Simulation summary

When orthorhombic Al₅MoRu₆ (#71) is calculated with DFT (r2SCAN) (remark: metallic, and in good metals electrons carry most of the heat), the Pugh's ductility index (B/G) is 1.92, the longitudinal sound velocity vL is 6.83 km/s, the transverse elastic wave velocity vt is 3.79 km/s, the Debye sound velocity vD is 4.22 km/s, the TD is 527 K and the minimum lattice thermal conductivity κ_min is 1.4 W m-1 K-1.